DFT results

r2SCAN predicts that NiAs-type titanium arsenide (remark: metallic, and in good metals electrons carry most of the heat) has an electronic thermal conductivity from the Wiedemann–Franz law at room temperature of 22 W m-1 K-1, a bulk/shear modulus ratio of 1.72, a compressional wave velocity of 6.19 km/s, a vt of 3.54 km/s, an average elastic wave velocity vm of 3.94 km/s, a ΘD of 450 K and a lower limit of lattice thermal conductivity of 1.1 W m-1 K-1. r2SCAN predicts that intermetallic YScZnAl in F-43m (remark: metallic, and in good metals electrons carry most of the heat) has an electronic thermal conductivity from the Wiedemann–Franz law at room temperature of 26 W m-1 K-1, a bulk/shear modulus ratio of 1.55, a compressional wave velocity of 5.50 km/s, a vt of 3.24 km/s, an average elastic wave velocity vm of 3.59 km/s, a ΘD of 387 K and a lower limit of lattice thermal conductivity of 0.88 W m-1 K-1.